Computed values

- tetragonal ZrO$_{2}$ (space group P4$_{2}$/nmc): PET-MAD-S 1.6 (machine-learned potential) volume of the unit cell (6 atoms) 67.84 Å³
- tetragonal InNiO$_{3}$ (space group P4/mbm): r2SCAN+U unit cell volume 101.5 Å³, number of atoms in the cell 10
- In2Hf2O7 (space group C2/m): r2SCAN+rVV10 unit cell volume (Z = 2) 326.3 Å³
- Y4Zn3In (space group R-3m): r2SCAN unit cell volume (hexagonal axes, 24 atoms) 568.6 Å³, volume per atom 23.69 Å³
- Li2CaMgI6 (space group R3): HSE06 volume of the conventional unit cell (hexagonal axes, Z = 3) 1011 Å³
- RuWCN (space group Pmm2): MS2 volume of the unit cell (4 atoms) 40.00 Å³
- monoclinic Tl$_{2}$AgKO$_{2}$ (space group Cm): r2SCAN cell volume V (Z = 2) 264.2 Å³
- CsFeSbBr6 (space group P-1): r2SCAN+rVV10 volume of the unit cell 612.0 Å³, number of formula units Z 2
- BaIr (space group P63/mmc): PBEsol volume of the conventional unit cell 116.3 Å³, number of atoms in the cell 4, volume per atom 29.06 Å³
- Cu2ZnSnS4 (space group I-4): r2SCAN+rVV10 cell volume (16 atoms) 313.1 Å³, volume per atom 19.57 Å³
- tetragonal Al$_{5}$NiTi$_{4}$ (space group P4/mmm): r2SCAN unit cell volume 151.8 Å³, number of formula units Z 1
- monoclinic UGaI$_{4}$ (space group C2/m): r2SCAN+rVV10 conventional cell volume 505.3 Å³, number of atoms in the cell 12, volume per atom 42.11 Å³
- tetragonal SnIn$_{2}$CdAs$_{4}$ (space group I$\bar{4}$2m): r2SCAN conventional cell volume 455.3 Å³, number of formula units Z 2
- tetragonal Mn$_{2}$CsAsPo (space group I4mm): r2SCAN unit cell volume 306.4 Å³, number of formula units Z 2, volume per atom 30.64 Å³
- η′-Sn$_{5}$Cu$_{6}$: r2SCAN unit cell volume (44 atoms) 777.0 Å³, volume per atom 17.66 Å³
- tetragonal Y$_{2}$LaSb$_{2}$ (space group P4/mbm): r2SCAN+rVV10 unit cell volume 293.1 Å³, number of formula units Z 2
- tetragonal Co$_{2}$ThGeSi (space group I4mm): r2SCAN unit cell volume 161.4 Å³, number of formula units Z 2
- ScRu3C (space group Pm-3m): PBEsol unit cell volume (Z = 1) 65.56 Å³
- triclinic GaY$_{3}$Se$_{4}$S$_{2}$ (space group P1): PBEsol cell volume 482.4 Å³, number of formula units Z 2, volume per atom 24.12 Å³
- orthorhombic CoNb$_{2}$Si$_{2}$ (space group Immm): PET-OMat-S (machine-learned potential) conventional cell volume 143.2 Å³, number of atoms in the cell 10
- monoclinic Pb$_{5}$Cd$_{3}$O$_{8}$ (space group Cm): r2SCAN unit cell volume 568.1 Å³, number of formula units Z 2
- C18H12N4 (space group P-1): HSE06+D3 volume of the conventional unit cell 368.5 Å³, number of formula units Z 1
- Pd2Cd5Ga (space group I4/mcm): r2SCAN cell volume 600.0 Å³, number of atoms in the cell 32
- tetragonal ordered Sn$_{0.5}$Ge$_{0.5}$O$_{2}$ (space group P$\bar{4}$2$_{1}$m): rigid-ion Morse (force field) unit cell volume (12 atoms) 127.6 Å³, volume per atom 10.63 Å³